| Crystal | Symmetry | Method | Remark | Result |
|---|---|---|---|---|
| CsNpTiS4 | P-1 | r²SCAN+rVV10 | - | unit-cell volume (Z = 2) 401.9 Å³ |
| Yb5Si3 | P63/mcm | PET-OMat-S (machine-learned potential) | - | unit cell volume (16 atoms) 369.0 Å³ |
| RhAl2 | Fm-3m | DFT-r2SCAN | - | cell volume V (12 atoms) 198.0 Å³ |
| YAl3N4 | I4/mmm | DFT (LDA) | - | volume of the unit cell (Z = 2) 160.1 Å³ |
| D023 HfAl3 | I4/mmm | r²SCANh | - | unit-cell volume 269.1 Å³; number of formula units Z 4 |
| PbCd2HgSe4 | I-42m | DFT-PBEsol | - | unit cell volume 494.0 Å³; number of formula units Z 2 |
| KBa2TaO5 | Immm | DFT-PBEsol | - | cell volume V 310.0 Å³; number of atoms in the cell 18 |
| NaFeO6Cl | P312 | MACE-MPA-0+D3(BJ) (machine-learned potential) | doubtful: it relaxed to a cell whose proportions differ from the given one's by over 8% | unit cell volume (9 atoms) 106.2 Å³; volume per atom 11.80 Å³ |
| CoNi2Pt3Cu6 | C2/m | DFT-HSE06 | doubtful | cell volume V (Z = 2) 313.9 Å³ |
| Zr3Tc3Si2B | P-62m | DFT-r2SCAN | - | volume of the conventional unit cell 137.1 Å³; number of formula units Z 1 |
| Cd3ZnO4 | C2/m | MACE-MPA-0 (machine-learned potential) | - | conventional cell volume 203.2 Å³; number of formula units Z 2 |
| Zn4Si3GeN8 | P1 | DFT-r2SCAN | - | volume of the conventional unit cell 177.4 Å³; number of atoms in the cell 16 |
| MgCd2HgS4 | Amm2 | PET-MAD-S 1.6 (machine-learned potential) | - | volume of the unit cell 397.8 Å³; number of formula units Z 2; volume per atom 24.86 Å³ |
| Ho2Co12Si7 | P-6 | DFT-r2SCAN | - | unit cell volume (21 atoms) 258.1 Å³; volume per atom 12.29 Å³ |
| K2Pb2S3 | P21/m | DFT-PBEsol | - | unit cell volume 464.9 Å³; number of atoms in the cell 14 |
| Ba2Ag6In | P-3m1 | DFT-HSE06 | - | conventional cell volume (9 atoms) 231.0 Å³; volume per atom 25.67 Å³ |
| GaFe3O6 | R3 | PET-OMat-S (machine-learned potential) | - | conventional cell volume (hexagonal axes) 314.1 Å³; number of formula units Z 3 |
| WCo2GeSi2 | P4mm | DFT-r2SCAN | - | cell volume V 72.38 Å³; number of formula units Z 1 |
| CdSb-type ZnSb | - | DFT (LDA) | - | unit cell volume 372.5 Å³; number of atoms in the cell 16 |
| BAlAs2 | P3m1 | PET-OMat-S (machine-learned potential) | - | unit cell volume (4 atoms) 74.83 Å³ |
| In4AlAsSb4 | P4mm | DFT (LDA) | - | conventional cell volume 262.9 Å³; number of formula units Z 1; volume per atom 26.29 Å³ |
| CsCl-type NdZn | - | DFT-r2SCAN | - | unit cell volume 49.38 Å³; number of atoms in the cell 2 |
| ZB GaAs | - | RPBE+D3 | - | volume of the unit cell (Z = 4) 187.2 Å³; volume per atom 23.40 Å³ |
| ZrSi3CGe3 | Pmm2 | DFT-PBEsol | - | volume of the unit cell 154.8 Å³; number of formula units Z 1 |
| Ca3SnF2 | Cmcm | MS1 | - | unit cell volume (Z = 4) 564.3 Å³ |
| NaGaSTe | Cc | MACE-MPA-0+D3(BJ) (machine-learned potential) | doubtful: it relaxed to a cell whose proportions differ from the given one's by over 8% | cell volume (16 atoms) 420.8 Å³; volume per atom 26.30 Å³ |
| BaNa2GeSSe3 | Cmc21 | DFT-PBEsol | - | unit-cell volume (32 atoms) 823.0 Å³ |
| Na3GaSnO5 | Pna21 | DFT-r2SCAN | - | cell volume V 578.8 Å³; number of atoms in the cell 40; volume per atom 14.47 Å³ |
| Mg2Al2S2Se3 | P-3m1 | HSE06+D3 | - | volume of the unit cell 197.8 Å³; number of atoms in the cell 9 |
| Fe2CoNi | P4/mmm | SevenNet-0 (machine-learned potential) | - | volume of the conventional unit cell 137.7 Å³; number of atoms in the cell 12 |
| Ba2NiCd | R3m | DFT-HSE06 | - | unit cell volume (hexagonal axes) 478.8 Å³; number of formula units Z 3 |
| Hf3In2Al | P4/mmm | DFT-HSE06 | - | volume of the conventional unit cell 123.6 Å³; number of atoms in the cell 6 |